Simulation summary

1. orthorhombic MgGeN2: MS2 effective mass of electrons 0.24 m_e
2. AlN doped to 10^16 cm⁻³ with magnesium, grown at 1100 °C in 10^0 bar of hydrogen with the anion chemical potential a fraction 1 of the way from the anion-poor to the anion-rich limit, and subsequently annealed at 850 °C: VASP (PBEsol) (remark: hydrogen from H2 or its compound with the anion, whichever gives it the lower chemical potential) acceptor energy level 0.253 eV
3. TlMnPO4 (P63): r2SCAN+U enthalpy of formation -2.16 eV atom⁻¹
4. ZnTe (F-43m), +1% biaxial strain in the (001) plane: GGA-PBEsol crystallographic density D_x 5.700 g/cm^3, mean nearest-neighbour distance 2.633 Å, shortest bond length from Te to its first coordination sphere 2.633 Å, maximum distance from Te to its first-shell neighbors 2.633 Å [experiment: unstrained ZnTe (cubic, F-43m): density 5.636 g/cm³ (single crystal, 298 K)]